* Rb4Ge9 (space group I4mm): r2SCAN meta-GGA total spin moment 0.00 μB per formula unit